PtCa₂Si₃ (space group #191) | DFT (r2SCAN) | energy of formation: -0.8 eV/atom
TaSi₂(0001)/PdCoO₂(0001), lattice match 2 | r2SCAN+rVV10 | work of separation: 6.06 J/m² | shortest distance across: 2.41 Å | contact potential: -0.138 eV